Calculated properties

Formula & Space group & Functional & Temperature coefficient of resistivity at 300 K [% per K] & ρ(77 K) [μΩ-cm] & 300 K resistivity of a 8 nm line along the most conductive of the three axes [μΩ-cm] & Current-weighted electron mean free path at 300 K [nm] & Drude lifetime τD at T = 300 K [fs] & Wiedemann–Franz electronic thermal conductivity at 300 K [W/mK] \\
\hline
rock-salt scandium monophosphide & Fm-3m & r2SCAN & 0.43 & 0.90 & 62 & 33 & 43 & 47 \\